compound  symmetry  functional  result
monoclinic Rb$_3$Ac$_2$BiS$_6$  C2/m  r2SCAN+rVV10  unit cell volume (24 atoms) 745.9 Å³; volume per atom 31.08 Å³
cubic potassium cobalt fluoride  -  r2SCAN+U  unit cell volume (5 atoms) 67.15 Å³; volume per atom 13.43 Å³